DFT results

r2SCAN gives orthorhombic Co3 Ga1 Sm3 (space group Cmcm) a total magnetic moment without the 4f contribution of 0.00 μB per formula unit.

r2SCAN+rVV10 predicts that Tl3Dy3PaS8 (space group R-3m) has a total magnetic moment without the 4f contribution of 1 μB per formula unit and a non-4f contribution to the magnetisation of 0.028 T.